{"formula": "KNdS2", "sg": "R-3m", "xc": "r2SCAN+rVV10", "remark": "4f levels left out", "bandgap pressure coefficient α_P [meV/GPa]": -44.1, "calculated derivative of the band gap with respect to ln V [eV]": 1.97, "calculated derivative of the smallest direct gap with respect to ln V [eV]": 2.12, "bulk modulus [GPa]": 44.7}